DFT results

Within r2SCAN, NiZr (No. 62) is found to have a cell volume of 132.5 Å³ and a number of formula units Z of 4.